Simulation summary

r²SCAN gives Ag2BiO3 (space group Pnna) a 450 nm reflectance of 23 %, a 550 nm reflectance of 17 %, a 633 nm reflectance of 20 % and a 650 nm reflectance of 20 %.
r²SCAN gives orthorhombic yttrium niobium oxide YNb3O6 (space group Immm) a bulk elastic modulus of 193 GPa.
PBEsol predicts that monoclinic BaEu2Cu6Al3 intermetallic (space group C2/m) (+3.6% isotropic strain within the (010) plane) (remark: doubtful) has an E(ε) − E(0) of 17.87 meV/atom.
HSE06 predicts that SrGaH5 (space group Pnma) has a calculated VBM–CBM gap of 4.60 eV.
r²SCAN with HSE06 band edges predicts that the C_P defect in monoclinic AsCdPSi (space group Cc) (at the allowed chemical potentials that minimize its formation energy) has a formation energy with the Fermi level at midgap of 1.89 eV.
r²SCAN predicts that tetragonal AsCuGa2S2 (space group I-4m2) has a D_calc of 4.74 g/cm3, a decomposition energy (negative if stable) of 39 meV/atom and a cohesive energy Ec of 3.63 eV atom⁻¹.
r²SCAN predicts that ScZrNi2Sb2 (space group I-42d) has a V/N of 18.9 Å³/atom.
r²SCAN+rVV10 gives RbGa3S5 (space group P21/c) a bandgap pressure coefficient αP of 49.3 meV/GPa, a calculated change in band gap per unit volumetric strain of -1.02 eV, a calculated volume deformation potential of the minimum direct band gap of -1.02 eV and a bulk modulus of elasticity of 20.6 GPa.
r²SCAN+SOC predicts that Sc2GeSe (space group P63/mmc) has a calculated VBM–CBM gap of 0.00 eV.
r²SCAN and HSE06 gives monoclinic Ba3Cu2Ho2O10Pt (space group C2/m) a high-frequency relative permittivity of 4.35, an ionic dielectric constant ε_ion of 10.3, a refraction index of 2.09, a birefringence of 0.158, a normal-incidence reflectance below the band gap of 0.124 and an electronic polarizability of 32.3 Å³ per formula unit.
HSE06 gives Si substituting for Mn in Cu2Sb-type MnAlGe (space group P4/nmm) (1 in 8) (remark: doubtful: it includes the strain energy of another functional's geometry) a ΔE_sub of 1.10 eV.
r²SCAN+U predicts that triclinic thallium uranium chloride Tl3UCl7 (space group P1) has a magnitude of ms(U) with SOC of 1.77 μ_B and a total spin magnetic moment with spin-orbit coupling of 1.90 μB per formula unit.
PET-OMat-S (machine-learned potential) gives orthorhombic LuCo2In intermetallic (space group Pmma) an isotropic shear modulus μ (Hill approximation) of 44.59 GPa, a VRH Young's modulus of 115.5 GPa, a Poisson's ratio νH in the Hill approximation of 0.295, a polycrystalline longitudinal sound velocity of 3.952 km s⁻¹, a S-wave velocity of the polycrystalline material of 2.132 km s⁻¹ and a θD from elastic constants of 274.2 K.
r²SCAN+rVV10 gives orthorhombic yttrium vanadium telluride Y2VTe5 (space group Cmcm) a D_calc of 6.10 g/cm3, a decomposition energy (negative if stable) of 75 meV/atom, a cohesive energy Ec of 4.45 eV atom⁻¹ and a density of states at the Fermi level of 0.24 per eV per atom.
PBEsol predicts that a (131)-oriented surface of orthorhombic Mg3NiRh2 intermetallic (space group Cmmm) (ISPIN = 1) has a workfunction of 4.22 eV.
PBEsol+DMFT predicts that monoclinic I2MoO2 (space group C2/c) (at p = 4 GPa) has a maximum PM-phase persistent d-shell moment of 0.035 μ_B, a largest instantaneous d-electron local moment of 1.637 μ_B and a ratio of the quasiparticle effective mass to the band mass of 1.030.
r²SCAN+rVV10 gives PtSi2P4 (space group P2/m) a D_calc of 4.67 g/cm3, a decomposition energy (negative if stable) of 102 meV/atom, a cohesive energy Ec of 4.62 eV atom⁻¹ and a density of states at the Fermi level of 0.13 per eV per atom.
HSE06 predicts that hexagonal BMg3N3 (-1.5% isotropic strain within the (0001) plane) has a lowest zone-centre optic mode frequency (negative when imaginary) of 54.68 cm⁻¹.
sX-LDA gives tetragonal gallium aluminum nitride GaAlN2 (space group P4/nmm) (+1.6% isotropic strain within the (001) plane) a calculated VBM–CBM gap of 2.79 eV.
r²SCAN predicts that cubic cesium strontium neptunium oxide Cs2SrNpO6 (space group Fm-3m) has a CIELAB lightness L* of 48, a CIELAB red-green coordinate a* of -1, a yellowness (b*) of -11 and a chroma C* of 11.
r²SCAN predicts that Hf3Pd2Zn (space group P4mm) has a slope of ln(magnetic moment) vs. ln(volume) of 0.99 and a bulk modulus of elasticity of 143 GPa.
r²SCAN predicts that hexagonal scandium gold aluminum carbide Sc4AuAlC2 (space group P-6m2) has a shear modulus of elasticity of 50.9 GPa, an E-modulus of 131 GPa, a Poisson coefficient of 0.28, a D_calc of 5.17 g/cm3, a bulk modulus of elasticity of 99.6 GPa and a universal anisotropy index A^U of 0.08.
PBEsol predicts that tetragonal In2SSe (space group P4/nmm) (superlattice with a 2 + 2 repeat) has a formation enthalpy of -0.45 eV atom⁻¹.
r²SCAN predicts that a (110)-oriented surface of orthorhombic cadmium zinc sulfide CdZnS2 (space group Pna21) (slab thickness = 10.3 Å) has a conduction band minimum below the vacuum level of 4.04 eV.
HSE06 gives iridarsenite (As2Ir) a calculated VBM–CBM gap of 1.31 eV. As measured, it has an optical gap of 1.0 eV (300 K, direct, approximate).
r²SCAN+rVV10 gives monoclinic Cs3GeS3 (space group C2/m) an effective mass of holes at 4° to the ab-plane normal of 1.4 m0, a mh* along b of 1.4 m0 and a mh* (4° from a) of 3.5 m0.
r²SCAN+rVV10 gives tetragonal As4Cd2SiSn (space group I-4) an energy separation between the two highest valence bands of 0.03 eV.
r²SCAN predicts that cubic HO4Rb3Se (space group P-43m) (remark: without LO-TO splitting) has a top zone-centre optical mode of 850 cm⁻¹.
r²SCAN+SOC predicts that tetragonal rhodium uranium oxide Rh2UO6 (space group P42/mnm) has a VB spin splitting of 0.00 meV, a linear spin-splitting coefficient for holes of 0.00 eV Å, a CB spin splitting of 0.00 meV and a CB spin-splitting coefficient α of 0.00 eV Å.
r²SCAN gives tetragonal yttrium molybdenum oxide Y2MoO6 (space group P42/mnm) a net magnetization of 0.00 μB/atom.
GW (G0W0 from r²SCAN) gives hexagonal barium niobium oxide Ba4Nb2O9 (space group P63/m) a calculated VBM–CBM gap of 5.66 eV.
HSE06 gives monoclinic calcium hafnium platinum oxide Ca4HfPtO8 (space group P2/m) (-3% isotropic strain within the (010) plane) a calculated VBM–CBM gap of 2.77 eV.